crystal	symmetry	system	theory	remark	result
Na₃MoO₄Cl	P4/nmm	temperature: 300 K	r²SCAN	-	phonon frequency below which 50% of the heat is carried for a grain size of 100 nm 67 cm^-1
ErMn4Al8	I4/mmm	-	r²SCAN	-	modulus of rigidity (G) 84.4 GPa; Young modulus 196 GPa; Poisson's ratio ν 0.16; density 5.02 g/cm³; bulk modulus (K) 97.2 GPa; A^U 0.10
β-disodium disulfide	P6₃/mmc	-	r2SCAN + spin-orbit coupling	-	relaxation-time-normalized electrical conductivity of the undoped crystal parallel to the a axis at 900 K 0.00034 ×10¹⁸ per Ω m s; ratio of c-axis electrical conductivity to relaxation time at 900 K without doping 0.00080 ×10¹⁸ per Ω m s
Cs₂Hg₃I₈	Cm	-	PBE+D3	-	E_form -0.7 eV atom⁻¹
Ca₂Tl₂S₂BrCl	Pm	-	HSE06	doubtful: it includes the strain energy of another functional's geometry	energy relative to the composition-weighted average of CaTlSCl and CaTlSBr in their R3m forms 0.111 meV atom⁻¹
Zn₂In₂S₅	P6₃mc	-	DD-r2SCANH with spin-orbit coupling	-	excess of the smallest direct bandgap over the fundamental bandgap at the DD-r2SCANH level 0.00 eV
calcium nitride fluoride	R3m	-	HSE06	-	calculated lowest direct bandgap 2.88 eV; calculated band gap in the presence of spin-orbit coupling 2.85 eV
VNiP₂	Pnma	-	r²SCAN	-	abs(C_Q) for Ni 9.63 MHz; highest nuclear quadrupole resonance frequency of nickel 5.11 MHz